Calculated properties

monoclinic Fe2Co3Ir4 (C2/m); DFT (r2SCAN); m(Fe) 3.16 μB
monoclinic PuHCl5 (C2/c); r2SCAN+rVV10; m(Pu) 3.88 μB
orthorhombic BaCoPuSe3 (Cmcm); r2SCAN+rVV10; m(Co) -1.92 μB; m(Pu) 4.82 μB
orthorhombic Li5CrCl8 (Cmmm); r2SCAN+U; m(Cr) 2.75 μB
trigonal MgNiCoF6 (P-31c); r2SCAN+U; m(Ni) -1.77 μB; m(Co) 2.64 μB
monoclinic La3ScMg (C2/m); DFT (r2SCAN); m(Sc) 0.25 μB
cubic Cs2EuSnCl6 (Fm-3m); r2SCAN+rVV10; m(Eu) 6.82 μB
monoclinic NaZnF4 (P21/c); DFT (r2SCAN); m(Zn) 0.31 μB
orthorhombic CeGdSe3 (Pnma); r2SCAN+rVV10; m(Ce) 0.99 μB
Rb3Cr2SnBr9 (P-3m1); r2SCAN+U+rVV10; m(Cr) 3.69 μB
Cs2TlNpBr6 (Pmmn); r2SCAN+U; m(Np) 3.76 μB
Pd2Pt9Au (P4/mmm); DFT (r2SCAN); m(Pd) 0.21 μB
hexagonal La2IrAl3 (P63/mmc); DFT (r2SCAN); m(La) 0.05 μB
LaNi4Zn (F-43m); DFT (r2SCAN); m(La) -0.05 μB; m(Ni) 0.26 μB
monoclinic AmAt2·2H2O (C2/c); DFT (r2SCAN); m(Am) 6.52 μB
rhombohedral Na4Bi3MnSe8 (R-3m); r2SCAN+rVV10; m(Mn) 4.12 μB